Simulation summary

Crystal & Space group & System & Method & Remark & Result \\
\hline
monoclinic KNaCuBr$_4$ (potassium sodium copper bromide) & P2$_1$/m & - & r2SCAN+U+rVV10 & - & mean spins with what they induce (Cu) 1 μB \\
orthorhombic Mn$_2$B$_3$ (manganese boride) & Cmcm & FM spin arrangement & HSE06 & doubtful: it includes the strain energy of another functional's geometry & formation energy 0.0 eV per atom \\
orthorhombic ordered Sb$_2$Te$_{0.5}$S$_{2.5}$ & Pmn2$_1$ & carriers: electrons & HSE06 & - & electron mass in HSE06, in the lightest direction 0.24 mₑ; electron mass in HSE06, in the heaviest direction 3.93 mₑ; assured density-of-states mass of the electrons in HSE06 1.23 mₑ; complexity factor of the electrons in HSE06 3; assured complexity factor of the electrons in HSE06 3; least vertical distance from the electrons' band to the next, near its edge, in HSE06 0.00 eV \\
cubic Mg$_2$Pd$_6$B (magnesium palladium boride) & Fm$\bar{3}$m & - & r2SCAN & - & absorption of a small sphere in water (400 to 700 nm) 19 μm²/μm³; absorption of a small sphere in water (700 to 1350 nm) 3.6 μm²/μm³ \\
Y3RhPd & P-1 & - & r2SCAN & - & electrons per atom (filled shells, Y 4d) 1.9; band centre from the Fermi level (filled shells, Y 4d) -1.93 eV; electrons per atom (filled shells, Rh 4d) 8.4; band centre from the Fermi level (filled shells, Rh 4d) -2.45 eV; electrons per atom (filled shells, Pd 4d) 9.3; band centre from the Fermi level (filled shells, Pd 4d) -3.62 eV \\
Hf3Pd2CuZn3 & P-62m & - & r2SCAN & - & unscreened plasma energy of free electrons 3.46 eV; least unscreened plasma energy over polarisations 2.29 eV; lowest plasmon 14.03 eV; plasmonic quality −ε1/ε2 at 633 nm 0.03; sunlight absorbed by an opaque piece 41 %; daylight through a 10 nm film 20 % \\
orthorhombic intermetallic ZrPdZnIn & Imm2 & - & PET-OMAD-S (machine-learned potential) & - & volume 17 Å³ per atom \\
Cu3(PO4)2 & P-1 & - & r2SCAN & - & rms displacement along one axis at 0 K (Cu) 0.044 Å; rms displacement along one axis at 0 K (P) 0.040 Å; rms displacement along one axis at 0 K (O) 0.056 Å \\
H-phase AlTi$_2$N & - & (0001) biaxial strain, ε = -0.5% & PBEsol & - & volume 13 Å³ per atom \\
monoclinic Ca$_3$Al$_2$As$_4$ (calcium aluminum arsenide) & C2/c & - & HSE06 & - & electronic permittivity 8.23; refractive index 2.87; birefringence 0.140; reflectance below the gap 0.233; electronic polarisability 36.7 Å³ per formula unit \\
orthorhombic intermetallic TiNiPd$_2$Pt$_2$ & Pmc2$_1$ & - & r2SCAN & - & sizes of spin moments (with spin-orbit coupling, Ni) 0.39 μB; net spin moment (with spin-orbit coupling) 0.42 μB per formula unit \\
Sr3Fe2IrO9 & C2/m & - & r2SCAN+U & - & electrons per atom (filled shells, Fe 3d) 5.7; band centre from the valence band top (filled shells, Fe 3d) -5.60 eV; electrons per atom (filled shells, Ir 5d) 6.1; band centre from the valence band top (filled shells, Ir 5d) -5.29 eV; electrons per atom (filled shells, O 2p) 5.1; band centre from the valence band top (filled shells, O 2p) -2.82 eV \\
monoclinic SnSi$_5$ (tin silicide) & C2/m & - & MACE-MPA-0 (machine-learned potential) & without LO-TO splitting & highest zone-center phonon 426 cm⁻¹ \\
trigonal SnBaP$_2$Se$_8$ & P$\bar{3}$ & - & r2SCAN+rVV10 & - & electrons per atom (filled shells, Ba 5p) 6.0; band centre from the valence band top (filled shells, Ba 5p) -12.72 eV; electrons per atom (filled shells, Sn 5s) 1.3; band centre from the valence band top (filled shells, Sn 5s) -7.82 eV; electrons per atom (filled shells, Sn 5p) 2.0; electrons per atom (filled shells, P 3p) 3.0 \\
tetragonal Si$_2$BP & I$\bar{4}$2d & (001) surface, terminated by BP over 2 Si, from the bulk band edges & HSE06 & - & surface ionization energy 5.4 eV \\
1L-WSeS/1L-MoS$_2$ & - & - & r2SCAN+rVV10 with HSE06 band edges & - & electron barrier from the lower sheet into the upper 0.158 eV \\